Calculated properties

[r2SCAN+rVV10] rhombohedral BaSrNiRh intermetallic (R3m, #160): magnetic moment = 0.61 μB/formula unit
[HSE06] chalcopyrite copper aluminum diselenide: total spin moment = 0.00 μB per formula unit
[PBEsol] CoPt5Zn4 (P4/mmm): total magnetic moment = 2.43 μB/formula unit
[r2SCAN] BaNi2B2C (I4/mmm): total spin moment per formula unit = 0.14 μB
[r2SCAN+U] Rb2CuNiO4 (Fdd2): magnetic moment = 0.00 μB per formula unit
[r2SCAN+D4] trigonal mercury arsenide (HgAs2) (P-3m1, #164): magnetic moment = 0.00 μB/formula unit
[r2SCAN+U] hexagonal potassium cobalt oxide (KCoO2) (P63/mmc, #194): magnetic moment = 0.00 μB per formula unit
[PBEsol] tetragonal praseodymium ruthenium silicide (PrRuSi) (P4/nmm, #129) (remark: 4f moments left out): total spin moment = 0.00 μB per formula unit
[PBE+U] CsNaMnF6 (F-43m) (remark: another spin order may be lower): magnetic moment per formula unit = 3.00 μB
[r2SCAN] cubic magnesium palladium zinc germanide (MgPdZnGe) (F-43m, #216): total spin moment = 0.00 μB per formula unit
[r2SCAN] Co2VIn (P4/mmm): total magnetic moment = 0.30 μB/formula unit
[rSCAN] monoclinic cadmium chromium oxide (CdCrO2) (P21/m, #11) (remark: another spin order may be lower): total spin moment per formula unit = 3.69 μB
[r2SCAN] monoclinic niobium sulfide (Nb25S48) (Cm, #8) (remark: the magnetic order is undecided): net magnetic moment = 0.00 μB/formula unit
[SCAN] trirutile Ta2VO6 (remark: not the ground state): net moment per formula unit = 3.00 μB
[r2SCAN+U] SmCrO4 (I41/amd) (remark: 4f moments left out): magnetic moment per formula unit = 1.00 μB
[r2SCAN] rhombohedral CaY4ReIr2AlH24 (R3m, #160): total magnetic moment per formula unit = 0.00 μB